First-principles data

With DFT (r2SCAN), we obtain for PrCo4B in P6/mmm a shear modulus of 70.0 GPa, a Young's modulus of 182 GPa, a Poisson ratio of 0.30, a density of 8.31 g/cm³, a hydrostatic bulk modulus of 153 GPa and a universal anisotropy index of 0.09. With r²SCAN+rVV10, we obtain for Ca1 La1 Sb4 in Cmmm, no. 65 a shear modulus of 22.8 GPa, a Young's modulus of 59.7 GPa, a Poisson ratio of 0.31, a density of 5.64 g/cm³, a hydrostatic bulk modulus of 52.1 GPa and a universal anisotropy index of 0.57. With DFT (r2SCAN), we obtain for In1 Pd2 Tm1 in Fm-3m, no. 225 a shear modulus of 40.1 GPa, a Young's modulus of 108 GPa, a Poisson ratio of 0.35, a density of 11.1 g/cm³, a hydrostatic bulk modulus of 121 GPa and a universal anisotropy index of 0.56. Calculations on Ge1 N1 in Cmc21, no. 36 with DFT (r2SCAN) yield a shear modulus of 68 GPa and a Young's modulus of 173 GPa. With DFT (r2SCAN), we obtain for In1 Mo1 Pd6 in P4/mmm, no. 123 a shear modulus of 76.3 GPa, a Young's modulus of 201 GPa, a Poisson ratio of 0.32, a density of 11.4 g/cm³, a hydrostatic bulk modulus of 184 GPa and a universal anisotropy index of 0.26. With DFT (r2SCAN), we obtain for Hf3Zr3VBi2 in P-62m a shear modulus of 47.1 GPa, a Young's modulus of 123 GPa, a Poisson ratio of 0.30, a density of 10.5 g/cm³, a hydrostatic bulk modulus of 102 GPa and a universal anisotropy index of 0.80. Calculations on Ga2 Ge2 Y1 in P-3m1, no. 164 with DFT (r2SCAN) yield a shear modulus of 33.2 GPa, a Young's modulus of 86.5 GPa, a Poisson ratio of 0.30, a density of 5.90 g/cm³, a hydrostatic bulk modulus of 72.7 GPa and a universal anisotropy index of 1.4. With r²SCAN+rVV10, we obtain for Cu1 Ge1 In1 S4 in I-4, no. 82 a shear modulus of 28 GPa and a Young's modulus of 70 GPa. With r²SCAN+rVV10, we obtain for C12H8Ag2N4 in C2/c, no. 15 a shear modulus of 12.6 GPa, a Young's modulus of 34.0 GPa, a Poisson ratio of 0.35, a density of 2.70 g/cm³, a hydrostatic bulk modulus of 23.6 GPa and a universal anisotropy index of 7.3. Calculations on Co1 O4 U1 in Imma, no. 74 with r²SCAN+U yield a shear modulus of 56.7 GPa, a Young's modulus of 146 GPa, a Poisson ratio of 0.29, a density of 8.10 g/cm³, a hydrostatic bulk modulus of 113 GPa and a universal anisotropy index of 2.7. With r²SCAN+rVV10, we obtain for Ge2 P4 Sr3 in P21/c, no. 14 a shear modulus of 37.7 GPa, a Young's modulus of 91.9 GPa, a Poisson ratio of 0.22, a density of 3.90 g/cm³, a hydrostatic bulk modulus of 54.5 GPa and a universal anisotropy index of 0.57. With DFT (r2SCAN), we obtain for Nb3 Sn1 Ti4 in P4/mmm, no. 123 a shear modulus of 44.2 GPa, a Young's modulus of 119 GPa, a Poisson ratio of 0.34, a density of 6.84 g/cm³, a hydrostatic bulk modulus of 125 GPa and a universal anisotropy index of 0.66. With DFT (r2SCAN), we obtain for Sr5Al2Si7 in C2/m a shear modulus of 33.7 GPa, a Young's modulus of 82.2 GPa, a Poisson ratio of 0.22, a density of 3.27 g/cm³, a hydrostatic bulk modulus of 49.2 GPa and a universal anisotropy index of 0.06. With r²SCAN+U+rVV10, we obtain for Ca2 Mo3 O8 in P-1, no. 2 a shear modulus of 48 GPa and a Young's modulus of 129 GPa. Calculations on LaPd6Ge4 in P-6m2 with DFT (r2SCAN) yield a shear modulus of 41.9 GPa, a Young's modulus of 115 GPa, a Poisson ratio of 0.37, a density of 9.60 g/cm³, a hydrostatic bulk modulus of 146 GPa and a universal anisotropy index of 0.02. Calculations on Y2FeCo3Si4 in P-4m2 with DFT (r2SCAN) yield a shear modulus of 108 GPa, a Young's modulus of 264 GPa, a Poisson ratio of 0.22, a density of 5.98 g/cm³, a hydrostatic bulk modulus of 155 GPa and a universal anisotropy index of 0.14. Calculations on Co6 Cu1 Ti5 in Immm, no. 71 with DFT (r2SCAN) yield a shear modulus of 86.7 GPa, a Young's modulus of 221 GPa, a Poisson ratio of 0.28, a density of 7.11 g/cm³, a hydrostatic bulk modulus of 165 GPa and a universal anisotropy index of 0.12. Calculations on Mo3 O8 Sc1 Zn1 in Cc, no. 9 with r²SCAN+U yield a shear modulus of 48.7 GPa, a Young's modulus of 132 GPa, a Poisson ratio of 0.35, a density of 5.54 g/cm³, a hydrostatic bulk modulus of 148 GPa and a universal anisotropy index of 0.07. With r²SCAN+U, we obtain for Ca3Co2O7 in Cc a shear modulus of 63.5 GPa, a Young's modulus of 165 GPa, a Poisson ratio of 0.30, a density of 4.35 g/cm³, a hydrostatic bulk modulus of 131 GPa and a universal anisotropy index of 0.63. Calculations on Na2Pt3Ga5 in Ibam with DFT (r2SCAN) yield a shear modulus of 31 GPa and a Young's modulus of 83 GPa. With DFT (r2SCAN), we obtain for B2 Fe1 Mn1 in Amm2, no. 38 a shear modulus of 188 GPa and a Young's modulus of 446 GPa. With DFT (r2SCAN), we obtain for Cu2InGaSe4 in I-42m a shear modulus of 27.3 GPa, a Young's modulus of 71.9 GPa, a Poisson ratio of 0.32, a density of 5.63 g/cm³, a hydrostatic bulk modulus of 65.9 GPa and a universal anisotropy index of 0.89. Calculations on Cu6 Sc1 Si2 in P4/mmm, no. 123 with DFT (r2SCAN) yield a shear modulus of 48.0 GPa, a Young's modulus of 129 GPa, a Poisson ratio of 0.35, a density of 6.75 g/cm³, a hydrostatic bulk modulus of 138 GPa and a universal anisotropy index of 2.6. Calculations on Ti7P4 in C2/m with DFT (r2SCAN) yield a shear modulus of 88.1 GPa, a Young's modulus of 223 GPa, a Poisson ratio of 0.27, a density of 4.67 g/cm³, a hydrostatic bulk modulus of 159 GPa and a universal anisotropy index of 0.39. Calculations on B2 Cs1 Ta8 Te8 in P4/m, no. 83 with DFT (r2SCAN) yield a shear modulus of 13.3 GPa and a Young's modulus of 34.5 GPa. With r²SCAN+rVV10, we obtain for C14H16N2O6Zn in P-1 a shear modulus of 7.2 GPa, a Young's modulus of 18.5 GPa, a Poisson ratio of 0.29, a density of 1.74 g/cm³, a hydrostatic bulk modulus of 12.5 GPa and a universal anisotropy index of 4.6. With DFT (r2SCAN), we obtain for Bi1 Rh1 Zr6 in Pm-3, no. 200 a shear modulus of 29.5 GPa, a Young's modulus of 81.2 GPa, a Poisson ratio of 0.38, a density of 8.32 g/cm³, a hydrostatic bulk modulus of 112 GPa and a universal anisotropy index of 2.1. With r²SCAN+rVV10, we obtain for Ba5CaTe6 in C2/m a shear modulus of 19.3 GPa, a Young's modulus of 48.5 GPa, a Poisson ratio of 0.26, a density of 5.00 g/cm³, a hydrostatic bulk modulus of 33.4 GPa and a universal anisotropy index of 1.4. Calculations on CaMgRhIn3 in Pmma with DFT (r2SCAN) yield a shear modulus of 33.3 GPa, a Young's modulus of 84.8 GPa, a Poisson ratio of 0.27, a density of 6.35 g/cm³, a hydrostatic bulk modulus of 62.5 GPa and a universal anisotropy index of 1.4. With DFT (r2SCAN), we obtain for Au2 Ba1 Mg2 Sn2 in R-3m, no. 166 a shear modulus of 25.5 GPa, a Young's modulus of 66.2 GPa, a Poisson ratio of 0.30, a density of 7.73 g/cm³, a hydrostatic bulk modulus of 52.7 GPa and a universal anisotropy index of 3.7. Calculations on Al1 As4 Sn2 Zn1 in I-42m, no. 121 with r²SCAN+rVV10 yield a shear modulus of 11.2 GPa, a Young's modulus of 31.6 GPa, a Poisson ratio of 0.41, a density of 5.05 g/cm³, a hydrostatic bulk modulus of 57.9 GPa and a universal anisotropy index of 0.16. With DFT (r2SCAN), we obtain for Sc3Rh4Cu in P4/mmm a shear modulus of 60 GPa and a Young's modulus of 161 GPa.